DFT results

| Crystal | Space group | System | Functional | Remark | Result | experiment |
|---|---|---|---|---|---|---|
| BaIn<sub>2</sub>Zn<sub>2</sub> | I4/mmm, No. 139 | - | r²SCAN | - | states at the Fermi level per eV per atom of its element (Ba 5d) 0.57; states at the Fermi level per eV per atom of its element (Zn 3d) 0.009; states at the Fermi level per eV per atom of its element (In 5s) 0.044; states at the Fermi level per eV per atom of its element (In 5p) 0.52 | - |
| AuSe4S2Br2 | P-1 | - | r2SCAN+rVV10 | - | sizes of spin moments (with spin-orbit coupling, Au) 0.30 μB | - |
| CaGeO3 | I41/a | - | r²SCAN | - | mean phonon frequency (Ca) 234 cm-1; mean phonon frequency (Ge) 288 cm-1; mean phonon frequency (O) 461 cm-1 | - |
| SrCeN2 | R-3m | - | GW (G0W0 from r2SCAN) | - | quasiparticle weight at valence top 0.70; quasiparticle weight at conduction bottom 0.79 | - |
| BaB2Te2S6 | P-1 | - | r2SCAN+rVV10 | - | gap slope with pressure -263 meV/GPa; calculated gap slope with log volume 4.72 eV; calculated least direct gap slope with log volume 3.93 eV; hydrostatic bulk modulus 17.9 GPa | - |
| Pd<sub>8</sub>Re | I4/mmm, No. 139 | - | r²SCAN | - | density 12.94 g/cm³; mean distance to the nearest neighbour 2.682 Å; lattice constant a 8.254 Å; lattice constant c 3.909 Å; mean distance from the Pd site to its 12 nearest neighbours 2.762 Å | - |
| LiNbO3-type zinc metagermanate | - | - | r²SCAN | signs depend on the cell's orientation | ions' part of the Pockels coefficient (r33) 0.50 pm/V; ions' part of the Pockels coefficient (r22) 0.34 pm/V; ions' part of the Pockels coefficient (r13) -0.09 pm/V; ions' part of the Pockels coefficient (r51) -0.06 pm/V | - |
| Co<sub>7</sub>Ni<sub>2</sub>Y<sub>3</sub> | R-3m, No. 166 | - | r²SCAN | - | resistivity times mean free path along worst axis 15.7 ×10⁻¹⁶ Ω m²; spin polarisation of current 44 % | - |
| Ge<sub>3</sub>Nb<sub>5</sub> | I4/mcm, No. 140 | - | r²SCAN | - | mean linear thermal expansion at 300 K 7.7 ppm/K; mean linear thermal expansion from 300 to 1000 K 8.2 ppm/K; fully quasi harmonic thermal expansion at 300 K 8.0 ppm/K; electrons part of thermal expansion 0.1 ppm/K; mean Gruneisen parameter at 300 K 1.84; thermal pressure at 300 K 4.3 MPa/K | - |
| Se<sub>4</sub>V<sub>2</sub>Zn | C2/m, No. 12 | - | PBEsol+DMFT | - | largest lasting moment of a d shell in the paramagnet 0.899 μB; largest instantaneous moment of a d shell 2.037 μB; mass enhancement of the quasiparticles 1.991 | - |
| Ge<sub>3</sub>PdY | Cmmm, No. 65 | - | r²SCAN | - | interband ε2 (0.5 eV) 35; interband ε2 (0.75 eV) 31; interband ε2 (1 eV) 36; interband ε2 (1.25 eV) 26; interband ε2 (1.5 eV) 24; interband ε2 (2 eV) 19 | - |
| Cl<sub>6</sub>LiPuTl | P-31c, No. 163 | - | r2SCAN+rVV10 | - | volume 29.2 Å³/atom | - |
| AsBeLi | P4/nmm, No. 129 | - | r²SCAN | - | energy above hull 0.0 meV/atom; cohesive energy 3.33 eV/atom; density 3.49 g/cm³ | density = 3.41 g/cm³ (ZrSiS type, single crystal) |
| Hg<sub>6</sub>S<sub>5</sub>Se | Pmm2, No. 25 | - | r²SCAN | - | lowest optical phonon at the zone centre (negative if imaginary) 16.51 cm⁻¹ | - |
| Al<sub>4</sub>CoRhY<sub>2</sub> | Amm2, No. 38 | - | r²SCAN | - | calculated band gap 0.00 eV | - |
| La2Pd3AlSi4 | P-4m2 | (001) surface, ending in half a plane of La over Si | r²SCAN | - | work function 2.30 eV | - |
| Cd<sub>2</sub>MgSSe<sub>2</sub> | Cmc2<sub>1</sub>, No. 36 | - | PET-OMat-S (machine-learned potential) | - | lowest optical phonon at the zone centre (negative if imaginary) 39.70 cm⁻¹ | - |
| CLu<sub>5</sub> | R-3m, No. 166 | - | r²SCAN | - | elastic constant C33 122.3 GPa; elastic constant C44 18.30 GPa; Poisson's ratio (Hill average) 0.265; longitudinal speed of sound in a polycrystal 3.136 km/s; transverse speed of sound in a polycrystal 1.772 km/s; elastic Debye temperature 200.7 K | - |
| NiIrSi | Pnma | - | r²SCAN | - | colour CIELAB (L*) 79; colour CIELAB (a*) 3; colour CIELAB (b*) 3; colour CIELAB (C*) 4 | - |
| F<sub>6</sub>MoNaTl<sub>2</sub> | Fm-3m, No. 225 | - | r2SCAN+U | - | highest phonon frequency 530 cm-1; mean phonon frequency 193 cm-1; Debye temperature of the mean phonon frequency 371 K; widest phonon gap 167 cm-1; zero point energy 36.0 meV/atom; isochoric specific heat at 298 K 0.350 J/(g K) | - |
| Tl3MoF6 | R-3m | - | r2SCAN+U | - | formation energy -2.26 eV/atom | - |
| cubic AlLaSrGeO₆ | F-43m | - | r²SCAN | - | bulk modulus 203 GPa | - |
| NaCa3PtO6 | R-3c | - | r²SCAN | - | net magnetic moment 0.09 μB/atom | - |
| AuF<sub>6</sub>Zn | R-3, No. 148 | - | r2SCAN shifted to the HSE06 gap | - | calculated onset above band gap 0.25 eV; onset of direct absorption at 10 per μm 2.49 eV; direct absorption at 589 nm 0.00 per μm; efficiency of an ideal solar cell 0.5 μm thick by direct absorption 12.0 % | - |
| CaI<sub>2</sub>Te<sub>3</sub>Y<sub>3</sub> | P3m1, No. 156 | - | r2SCAN+rVV10 | - | shear modulus 13 GPa; Young's modulus 35 GPa | - |
| P<sub>14</sub>SnZn | Pnma, No. 62 | O<sub>P</sub> defect, Wyckoff position 8d at (0.14, 0.05, 0.12), chemical potential limit that minimizes the defect formation energy | r2SCAN with HSE06 band edges | - | formation energy with Fermi level at valence band top (charge +1) 0.83 eV; formation energy with Fermi level at valence band top (charge 0) 2.16 eV; formation energy with Fermi level at valence band top (charge -1) 3.21 eV | - |
| CdCu<sub>2</sub>I<sub>4</sub> | I-42m, No. 121 | - | r²SCAN | - | hole mass (harmonic mean over directions) 0.714 m_e | - |
| Cu<sub>3</sub>Mg<sub>2</sub>Pd<sub>4</sub> | C2/m, No. 12 | - | r²SCAN | metallic, and in good metals electrons carry most of the heat | bulk over shear modulus 3.03; longitudinal sound speed 4.73 km/s; transverse sound speed 2.27 km/s; mean sound speed 2.55 km/s; Debye temperature 314 K; minimum lattice thermal conductivity 0.88 W/(m K) | - |
| monoclinic BaGaS₄Sb | P2₁/m | - | r2SCAN+rVV10 shifted to the HSE06 gap | - | refractive index at long wavelengths 2.40; electronic permittivity 5.75; refractive index at 589 nm 2.55; birefringence at long wavelengths 0.040; birefringence at 589 nm 0.054; Abbe number 12 | - |
| Br<sub>8</sub>CsK<sub>2</sub>Tc | P2/m, No. 10 | - | r2SCAN+rVV10 | - | energy above hull 44 meV/atom; cohesive energy 3.04 eV/atom; density 4.13 g/cm³ | - |
| Bi<sub>2</sub>CoLa<sub>4</sub> | I4/mmm, No. 139 | - | r2SCAN+rVV10 | - | shear modulus 28.2 GPa; Young's modulus 72.4 GPa; Poisson ratio 0.28; density 7.73 g/cm³; hydrostatic bulk modulus 55.9 GPa; universal anisotropy index 0.19 | - |
| BCaFeN | P4/nmm, No. 129 | - | r²SCAN | - | resistivity times mean free path along worst axis 39.1 ×10⁻¹⁶ Ω m²; spin polarisation of current -61 % | - |